DFT results

InS2Sc (R-3m)
functional: r2SCAN shifted to the HSE06 gap
ordinary refractive index at 589 nm: 3.27
RI at 589 nm (along c): 3.48

Mg2TeSe (Cm)
functional: r2SCAN+rVV10 shifted to the HSE06 gap
nb(589 nm): 2.31
n (λ = 589 nm, E at 31° to a): 2.31
principal refractive index at 589 nm (axis inclined 41° to c): 2.32

BaMn2O7Si2 (C2/c)
functional: r2SCAN+U shifted to the HSE06 gap
n (λ = 589 nm, E at 5° to a): 1.72
nb(589 nm): 1.73
refractive index at 589 nm nearly normal to the ab plane: 1.74

Rb(UO2)2(C2O4)2(OH)·2H2O (P21/m)
functional: r2SCAN+U shifted to the HSE06 gap
nb(589 nm): 1.63
n (λ = 589 nm, E at 41° to a): 1.65
principal refractive index at 589 nm (axis inclined 35° to c): 1.73

LiAc2HS3 (Immm)
functional: r2SCAN shifted to the HSE06 gap
index of refraction for a-polarized light (589 nm): 2.55
nb(589 nm): 2.50
RI at 589 nm (along c): 2.60

KNbS6 (Cc)
functional: r2SCAN shifted to the HSE06 gap
n (λ = 589 nm, E at 9° to a): 2.53
nb(589 nm): 2.58
refractive index at 589 nm nearly normal to the ab plane: 2.76

CeO(SeO4) (C2/c)
functional: r2SCAN shifted to the HSE06 gap
nb(589 nm): 1.74
refractive index at 589 nm normal to the bc plane: 1.74
RI at 589 nm (along c): 2.03

CaPb4Se5 (I4/mmm)
functional: r2SCAN+rVV10 shifted to the HSE06 gap
ordinary refractive index at 589 nm: 4.94
RI at 589 nm (along c): 4.49

C15H18N2O2 (P1)
functional: r2SCAN+rVV10 shifted to the HSE06 gap
refractive index at 589 nm in a direction 28° from the b axis: 1.58
n (λ = 589 nm, E at 26° to a): 1.81
principal refractive index at 589 nm (axis inclined 48° to c): 2.09

InNbO3 (R-3)
functional: r2SCAN shifted to the HSE06 gap
ordinary refractive index at 589 nm: 2.74
RI at 589 nm (along c): 2.58

PrZn2PN4 (I-42m)
functional: r2SCAN shifted to the HSE06 gap
ordinary refractive index at 589 nm: 2.53
RI at 589 nm (along c): 2.42

CuAu-ordered CuAlSe2 (P-4m2)
functional: r2SCAN+rVV10 shifted to the HSE06 gap
ordinary refractive index at 589 nm: 2.71
RI at 589 nm (along c): 2.62
experiment: CuAlSe2 (I-42d): refractive index 2.4851 (at 2000 nm, in the basal plane), refractive index 2.4533 (at 5000 nm, along c)